With r²SCAN, we obtain for Ge6Rh7Sc4 (Im-3m) a mass density of 8.28 g/cm^3, a decomposition energy (negative if stable) of -62 meV/atom, a cohesive energy of 5.54 eV per atom and a DOS at EF of 0.44 per eV per atom. Experimentally, it has a density of 8.269 g/cm³ (U4Re7Si6 type, 293 K).
With r²SCAN, we obtain for CaLaNNi (Cmcm) a mass density of 5.29 g/cm^3, a decomposition energy (negative if stable) of 64 meV/atom, a cohesive energy of 4.62 eV per atom and a DOS at EF of 0.38 per eV per atom.
Calculations on K2Pd3As (R-3m) with r²SCAN yield a mass density of 6.64 g/cm^3, a cohesive energy of 3.15 eV per atom and a DOS at EF of 0.23 per eV per atom.
Calculations on O4VYb2 (I41/acd) with r2SCAN+U yield a mass density of 9.01 g/cm^3, a decomposition energy (negative if stable) of 57 meV/atom and a DOS at EF of 1.41 per eV per atom.
With r²SCAN, we obtain for A15 Zr3Sn (Pm-3n) a mass density of 7.27 g/cm^3 and a DOS at EF of 1.033 per eV per atom.
Calculations on BiBr3 (C2/m) with r2SCAN+D4 yield a mass density of 5.14 g/cm^3 and a decomposition energy (negative if stable) of -320 meV/atom. Experimentally, BiBr3 (P21/c) has a density of 5720 kg/m³ (298 K).
Calculations on Cl13Cs3Lu2Zn2 (C2) with r2SCAN+rVV10 yield a mass density of 3.91 g/cm^3, a decomposition energy (negative if stable) of 15 meV/atom and a cohesive energy of 3.83 eV per atom.
With r²SCAN, we obtain for Al2La3 (P-3m1) a mass density of 5.02 g/cm^3, a cohesive energy of 4.01 eV per atom and a DOS at EF of 1.211 per eV per atom.
With r²SCAN, we obtain for TiGe (P63/mmc) a mass density of 4.680 g/cm^3, a mean nearest-neighbor separation of 2.519 Å, a cell length a of 4.427 Å, a lattice constant c of 5.038 Å and an average nearest-neighbor distance at the 4-coordinate Ti site of 2.538 Å. In experiments on TiGe (orthorhombic, Pmm2), the density is 5.86 g/cm³.
With r²SCAN, we obtain for Ra2MgF6 (I4/mmm) a mass density of 6.91 g/cm^3, a decomposition energy (negative if stable) of -1 meV/atom and a cohesive energy of 5.11 eV per atom.
Calculations on COSc2 (R-3m) with r²SCAN yield a mass density of 4.09 g/cm^3, a cohesive energy of 6.75 eV per atom and a DOS at EF of 0.02 per eV per atom.
With PBEsol, we obtain for fluorite-type AuIn2 a mass density of 10.15 g/cm^3, a mean nearest-neighbor separation of 2.830 Å, a cell length a of 6.536 Å and an average nearest-neighbor distance at the 4-coordinate In site of 2.830 Å. Experimentally, it has a density of 10.3 g/cm³ and a = 6.52 Å (fluorite, 298 K).
Calculations on V2O3(OH) (Pm) with r2SCAN+U+rVV10 yield a mass density of 4.44 g/cm^3 and a DOS at EF of 0.083 per eV per atom.
Calculations on K2O4SiZn (I-4) with r2SCAN+U yield a mass density of 3.40 g/cm^3.
With r²SCAN, we obtain for CuPSe3 (P-31m) a mass density of 5.14 g/cm^3, a cohesive energy of 3.01 eV per atom and a DOS at EF of 0.819 per eV per atom.
Calculations on LuSm (Fd-3m) with r²SCAN yield a mass density of 8.64 g/cm^3 and a DOS at EF of 1.57 per eV per atom.
Calculations on CsF6Re (P-1) with r²SCAN yield a mass density of 5.02 g/cm^3, a decomposition energy (negative if stable) of -59 meV/atom and a cohesive energy of 4.35 eV per atom.
Calculations on AgF4Mn (R-3) with PBE yield a mass density of 4.28 g/cm^3, a decomposition energy (negative if stable) of 39 meV/atom and a cohesive energy of 3.78 eV per atom.
Calculations on CuP3Sr3Zn (R3) with r2SCAN+rVV10 yield a mass density of 4.25 g/cm^3 and a cohesive energy of 3.79 eV per atom.
Calculations on AsTe3 (C2) with r2SCAN+rVV10 yield a mass density of 6.39 g/cm^3, a decomposition energy (negative if stable) of 43 meV/atom and a cohesive energy of 2.58 eV per atom.
With PBEsol, we obtain for ordered NbAs1.5P0.5 (Cm) a mass density of 7.136 g/cm^3, a mean nearest-neighbor separation of 2.534 Å, a cell length a of 9.228 Å, a unit-cell edge length b of 3.338 Å, a lattice constant c of 7.682 Å and a β (conventional cell) of 119.7 °.
Calculations on CuP3Si6 (Imm2) with r²SCAN yield a mass density of 2.87 g/cm^3, a cohesive energy of 4.36 eV per atom and a DOS at EF of 0.053 per eV per atom.
Calculations on Cs2N2Si (Ibam) with r²SCAN yield a mass density of 4.57 g/cm^3 and a cohesive energy of 3.74 eV per atom.
With r²SCAN, we obtain for Al4C4Zr (R-3m) a mass density of 3.85 g/cm^3, a decomposition energy (negative if stable) of 33 meV/atom and a cohesive energy of 5.99 eV per atom.